DFT results

* Na6Cd2O2(O2)3 (R3m): r2SCAN+rVV10 conventional cell volume (hexagonal axes, Z = 3) 590.4 Å³, volume per atom 12.30 Å³